According to r2SCAN, KCu₂Se₂ (potassium copper selenide) (I4/mmm) has a superconducting temperature at other mu star (0.10) of 0.00 K and a superconducting temperature at other mu star (0.16) of 0.00 K.